1. TiZr₃N₄ (R3̄m, No. 166): PET-OMat-S (machine-learned potential) unit cell volume (hexagonal axes) 276.5 Å³, number of atoms in the cell 24
2. Sn₄Co (Ccce, No. 68): PBEsol volume of the unit cell (Z = 4) 431.1 Å³, volume per atom 21.55 Å³
3. VGeW (I4mm, No. 107): SCAN+rVV10 unit cell volume 84.96 Å³, number of atoms in the cell 6
4. SbFeO₃ (P4mm, No. 99): PBEsol (remark: not the ground state) volume of the conventional unit cell 64.18 Å³, number of atoms in the cell 5
5. SnAgCa₂ (Fm3̄m, No. 225): r²SCAN unit cell volume 425.6 Å³, number of atoms in the cell 16
6. In₂NiCe (Cmcm, No. 63): r²SCAN cell volume V 351.7 Å³, number of atoms in the cell 16
7. Cd₄Sr (I4/mmm, No. 139): PBEsol volume of the conventional unit cell 257.6 Å³, number of formula units Z 2, volume per atom 25.76 Å³
8. TaScO₄ (Cmmm, No. 65): PBE volume of the unit cell (12 atoms) 146.3 Å³
9. Zr3Rh4Sn2 (P-62m): r²SCAN unit cell volume (Z = 1) 167.2 Å³, volume per atom 18.58 Å³
10. ZrPdAg2 (I4/mmm): SevenNet-l3i5 (machine-learned potential) volume of the conventional unit cell 145.0 Å³, number of atoms in the cell 8
11. AlGa₂InO₆ (Cm, No. 8): MACE-MPA-0 (machine-learned potential) unit cell volume 231.8 Å³, number of formula units Z 2, volume per atom 11.59 Å³
12. MgAs₂ (I4₁22, No. 98): HSEsol volume of the unit cell (Z = 4) 281.6 Å³, volume per atom 23.47 Å³
13. AlFe₂LaO₆ (Imm2, No. 44): HSE06 volume of the unit cell (20 atoms) 218.7 Å³
14. AuLi₃I₄ (Amm2, No. 38): HSE06 unit-cell volume (Z = 2) 529.2 Å³, volume per atom 33.07 Å³
15. V₂Mo₃ (P4/mmm, No. 123): PBEsol unit cell volume 142.6 Å³, number of atoms in the cell 10
16. Ga2NAs (R3m): PBE+D3(BJ) volume of the unit cell (hexagonal axes, Z = 3) 204.3 Å³, volume per atom 17.03 Å³
17. CaAg4P2 (R-3m): r²SCAN+SOC unit-cell volume (hexagonal axes, Z = 3) 394.7 Å³
18. In₂CuSbSe₂ (I4̄m2, No. 119): HSE06 unit-cell volume 337.3 Å³, number of formula units Z 2
19. Ti₄BiCa₂LiO₁₂ (P4₂mc, No. 105): r²SCANh unit cell volume 444.0 Å³, number of atoms in the cell 40
20. BiAgZr (P4/nmm, No. 129): rev-vdW-DF2 conventional cell volume (6 atoms) 140.5 Å³
21. Lu3H2Br4 (P-3m1): r²SCAN+rVV10 volume of the conventional unit cell 192.4 Å³, number of atoms in the cell 9
22. MnRbTe₂ (I4̄m2, No. 119): SCAN+rVV10 volume of the unit cell 274.7 Å³, number of atoms in the cell 8, volume per atom 34.33 Å³
23. ZnCo₃B₂ (P6/mmm, No. 191): r²SCAN unit cell volume 58.20 Å³, number of atoms in the cell 6
24. Ru₃Mn (P6₃/mmc, No. 194): r²SCAN unit cell volume (Z = 2) 107.8 Å³